Computed values

With HSE06 + SOC, we obtain for n-type conduction in Cs2ZrSe3 (cesium zirconium selenide) (Cmcm) a peak thermoelectric power factor per relaxation time at room temperature of 15 ×10¹⁰ W/(m K² s), a peak thermoelectric power factor per relaxation time at 600 K of 25 ×10¹⁰ W/(m K² s) and a peak thermoelectric power factor per relaxation time at 900 K of 30 ×10¹⁰ W/(m K² s).